Mo2P2O7 (space group C2/m) was studied in r2SCAN+U, where its total magnetic moment per formula unit equals 0.00 μB.

Within r2SCAN+rVV10, BiNb2O7 (space group Pc) is found to have a total magnetic moment per formula unit of 0.00 μB.

Within r2SCAN meta-GGA, CsCrN2 (space group Fd-3m) is found to have a total magnetic moment per formula unit of 0.99 μB.

K3TiCl3F3 (space group Cmm2) was studied in r2SCAN+U, where its total magnetic moment per formula unit equals 0.00 μB.

Sc2Fe3Co (space group P63/mmc) was studied in DFT (PBE), where its total magnetic moment per formula unit equals 5.75 μB.

CsAu2Sb (space group P6222) was studied in HSE06 hybrid DFT, where its total magnetic moment per formula unit equals 0.00 μB.

Within rev-vdW-DF2, coulsonite (FeV2O4) is found to have a total magnetic moment per formula unit of 0.00 μB.

SbAs3Se6 (space group P1) was studied in r2SCAN+rVV10, where its total magnetic moment per formula unit equals 0.00 μB.

Within r2SCAN+rVV10, C10H10Cl3MnN2O (space group P-1) is found to have a total magnetic moment per formula unit of 0.00 μB.

Within r2SCAN meta-GGA, Ti6Sb2N (space group P-3m1) is found to have a total magnetic moment per formula unit of 0.31 μB.

Within r2SCAN meta-GGA, tetrataenite (NiFe) is found to have a total magnetic moment per formula unit of 3.52 μB.

Within r2SCAN meta-GGA, Ba2PtSiO6 (space group P41) is found to have a total magnetic moment per formula unit of 0.00 μB.

LaCuZn (space group Imma) was studied in r2SCAN meta-GGA, where its total magnetic moment per formula unit equals 0.00 μB.

BaBeTiO4 (space group Cm) was studied in r2SCAN meta-GGA, where its total magnetic moment per formula unit equals 0.00 μB.

Within r2SCAN meta-GGA, Li4Ir3SnC (space group P63) is found to have a total magnetic moment per formula unit of 0.00 μB.

Ti3NbRu3Co (space group P4mm) was studied in r2SCAN meta-GGA (remark: another spin order may be lower), where its total magnetic moment per formula unit equals 1.81 μB.

Mo2V2S7Se (space group P3m1) was studied in optB88-vdW (remark: another spin order may be lower), where its total magnetic moment per formula unit equals 1.57 μB.

Within r2SCAN meta-GGA, Nd2NCl (space group P63/mmc) (remark: 4f moments left out) is found to have a total magnetic moment per formula unit of 0.00 μB.

NdTeCl (space group P4/nmm) was studied in DFT (PBEsol) (remark: other calculations of this phase find no net moment), where its total magnetic moment per formula unit equals 3.05 μB.

Within DFT (PBEsol), Co2Ni (space group I41/amd) is found to have a total magnetic moment per formula unit of 3.87 μB.

Within r2SCAN+U+rVV10, Ga2CrO5 (space group C2/m) (remark: the magnetic order is undecided) is found to have a total magnetic moment per formula unit of 2.0 μB.

La7In3O2 (space group I4/mmm) was studied in r2SCAN meta-GGA, where its total magnetic moment per formula unit equals 0.00 μB.

Within r2SCAN meta-GGA, KSnAs (space group P63mc) is found to have a total magnetic moment per formula unit of 0.00 μB.

BiSCl (space group P3m1) was studied in r2SCAN+D4, where its total magnetic moment per formula unit equals 0.00 μB.

Sc2Co (space group I4/mcm) was studied in RPBE, where its total magnetic moment per formula unit equals 0.00 μB.

Within r2SCAN meta-GGA, Cu4MnTe4 (space group I-42m) is found to have a total magnetic moment per formula unit of 3.65 μB.

Within r2SCAN meta-GGA, Pt3Hg (space group I4/mmm) is found to have a total magnetic moment per formula unit of 0.00 μB.

Nb2CrMn (space group Fm-3m) was studied in r2SCAN meta-GGA, where its total magnetic moment per formula unit equals 0.69 μB.

Within r2SCAN meta-GGA, Cs2CaMnBr6 (space group P-3m1) (remark: other calculations of this phase find no net moment) is found to have a total magnetic moment per formula unit of 5.0 μB.

α-GeTe (space group R3m) was studied in DFT (PBE), where its total magnetic moment per formula unit equals 0.00 μB.

Y2TiInN (space group P4/mmm) was studied in r2SCAN+rVV10, where its total magnetic moment per formula unit equals 1.79 μB.

Within r2SCAN+rVV10, SrSb2O(BO3)2 (space group P63/m) is found to have a total magnetic moment per formula unit of 0.00 μB.